Computed values

Q: What does r2SCAN+rVV10 give for Cs<sub>2</sub>KBP<sub>2</sub> (space group R-3m)?
A: The unit cell volume (hexagonal axes) is 580.5 Å³, the number of atoms in the cell is 18 and the volume per atom is 32.25 Å³.

Task: estimate the DFT-LDA result for CdI2-type HfSe<sub>2</sub>.
Answer: unit cell volume 69.76 Å³ and number of formula units Z 1

Task: estimate the DFT (PBEsol) result for Mg2HfZn3 (space group P4/mmm).
Answer: unit cell volume 102.4 Å³ and number of formula units Z 1

Task: estimate the DFT (PBEsol) result for TiMoAl<sub>6</sub> (space group P4/mmm).
Answer: unit cell volume 120.6 Å³, number of formula units Z 1 and volume per atom 15.08 Å³

Task: estimate the DFT (PBE) result for Heusler Fe<sub>2</sub>MnSi.
Answer: unit cell volume (16 atoms) 174.6 Å³ and volume per atom 10.91 Å³

Q: What does DFT (PBEsol) give for Pb2ZrSnO6 (space group Pmm2)?
A: The unit cell volume (10 atoms) is 141.2 Å³.

Q: What does HSE06 hybrid DFT give for InScO<sub>2</sub> (space group C2/m)?
A: The unit cell volume (Z = 2) is 121.8 Å³.

Task: estimate the TPSS result for Cs2BrCl (space group P4/mmm).
Answer: unit cell volume (4 atoms) 158.7 Å³

Task: estimate the SevenNet-l3i5 (machine-learned potential) result for brookite TiO<sub>2</sub> (space group Pbca).
Answer: unit cell volume 264.8 Å³ and number of formula units Z 8

Q: What does DFT (PBE) give for Sc<sub>3</sub>Hf<sub>3</sub>CoGa<sub>2</sub> (space group P-62m)?
A: The unit cell volume is 179.3 Å³ and the number of atoms in the cell is 9.

Q: What does r2SCAN+rVV10 give for FrHgI3 (space group C2/m)?
A: The unit cell volume (20 atoms) is 915.4 Å³.

Q: What does r2SCAN meta-GGA give for La<sub>2</sub>V<sub>2</sub>Ge<sub>3</sub> (space group Cmmm)?
A: The unit cell volume (Z = 2) is 305.8 Å³.

Task: estimate the PBE+U result for LiNi<sub>2</sub>O<sub>2</sub>F (space group P4/nmm).
Answer: unit cell volume (Z = 2) 109.2 Å³ and volume per atom 9.100 Å³

Q: What does r2SCAN meta-GGA give for LaPdAl (space group P-6m2)?
A: The unit cell volume (Z = 1) is 71.08 Å³.

Q: What does r2SCAN+rVV10 give for NbO2 (space group P21/c)?
A: The unit cell volume (12 atoms) is 139.7 Å³.

Q: What does DFT (PBEsol) give for C1 Co1 La2 Ni1 (space group P4/mmm, tetragonal)?
A: The unit cell volume is 95.68 Å³ and the number of atoms in the cell is 5.